Compound; Symmetry; Method; Result
TaMo2Se2Te4; P3m1; DFT-LDA; conventional cell volume (9 atoms) 212.3 Å³
TiNbS4; No. 65; PET-OMat-S (machine-learned potential); volume of the unit cell (12 atoms) 243.2 Å³
GaAl3N4; No. 115; GGA-PBEsol; "cell volume V 85.60 Å³; number of formula units Z 1"
Mn6ZnSnC2; P4/mmm; MACE-MPA-0 (machine-learned potential); unit cell volume (Z = 1) 119.7 Å³
Co2Hf3Si4; C2/m; GGA-PBEsol; "cell volume 263.8 Å³; number of atoms in the cell 18"
TiMoSe3Te; No. 156; rVV10; "unit-cell volume 139.3 Å³; number of formula units Z 1"
Cs2GeS4; No. 12; r²SCAN+rVV10; "cell volume 888.7 Å³; number of formula units Z 4"
BiScIrO6; No. 163; r²SCAN+rVV10; "conventional cell volume (Z = 2) 232.4 Å³; volume per atom 12.91 Å³"
MgZnAl4O8; No. 216; GGA-PBE; "unit-cell volume (56 atoms) 549.4 Å³; volume per atom 9.810 Å³"
orthorhombic dicalcium silicide; No. 62; r²SCAN; "unit-cell volume 330.4 Å³; number of atoms in the cell 12"
LiZrTa; No. 194; PET-OMat-S (machine-learned potential); "cell volume 108.3 Å³; number of atoms in the cell 6"
titanium dioxide-II; -; optB88-vdW; conventional cell volume (Z = 4) 125.3 Å³
ThCr2Si2-type BaCo2As2; -; r²SCAN; "volume of the conventional unit cell 197.6 Å³; number of formula units Z 2; volume per atom 19.76 Å³"
iron pyrite (FeS2); -; MACE-MPA-0 (machine-learned potential); "volume of the unit cell (Z = 4) 159.0 Å³; volume per atom 13.25 Å³"
cubic lanthanum aluminate; -; WC; "unit cell volume 54.03 Å³; number of atoms in the cell 5; volume per atom 10.81 Å³"
Ru3Al2Ge; No. 65; r²SCAN; "cell volume V (12 atoms) 159.4 Å³; volume per atom 13.28 Å³"
Ba3Pd2ScO9; No. 164; r²SCAN; "conventional cell volume 200.7 Å³; number of atoms in the cell 15"
TiTaNbCo9; No. 99; MS2; "unit-cell volume 137.2 Å³; number of atoms in the cell 12; volume per atom 11.43 Å³"
Zr4Pt4SiGe3; No. 6; r²SCAN; "cell volume 203.3 Å³; number of formula units Z 1; volume per atom 16.94 Å³"
La10Co2InSn; No. 139; r²SCAN; "volume of the conventional unit cell (28 atoms) 832.3 Å³; volume per atom 29.72 Å³"
CsBaP; P4/nmm; r²SCAN; "volume of the unit cell 262.1 Å³; number of formula units Z 2; volume per atom 43.69 Å³"
Zn5O2(PO4)2; I-42d; r²SCAN+rVV10; "cell volume V 852.7 Å³; number of formula units Z 4"
RhPdZnGa; No. 99; r²SCAN; "volume of the conventional unit cell (4 atoms) 55.00 Å³; volume per atom 13.75 Å³"
AuGaSnS4; I-4; PET-OMAD-S (machine-learned potential); unit cell volume (14 atoms) 320.9 Å³
Cs3Ag3Sb2; No. 166; r²SCAN+rVV10; "conventional cell volume (hexagonal axes) 869.0 Å³; number of formula units Z 3"
SrCa2Fe6O12; No. 174; PBE+U; "unit-cell volume 236.5 Å³; number of formula units Z 1"
Dy4ScS7; C2/m; r²SCAN+rVV10; "conventional cell volume 521.0 Å³; number of formula units Z 2"
Mn9Co3O16; No. 115; PBE+U; "volume of the unit cell 315.3 Å³; number of atoms in the cell 28"
ZnGeCSe; No. 24; GGA-PBEsol; volume of the unit cell (16 atoms) 265.2 Å³
ScOs2; P63/mmc; PBE0; unit-cell volume (12 atoms) 196.9 Å³
Mn3Co3AsSbP; No. 174; PET-OMat-S (machine-learned potential); "unit-cell volume 119.4 Å³; number of formula units Z 1"
BaAg2SnSi; No. 107; r²SCAN; "unit-cell volume 242.5 Å³; number of formula units Z 2"